Computed values

- orthorhombic FeCo₂B (No. 62), rhenium dissolved at low concentration: DFT (r2SCAN) ΔH_sol(Re) 0.15 eV, ΔH_sol(Re) at saturation 0.39 eV, Re impurity relaxation volume Ω_rel 3.8 Å3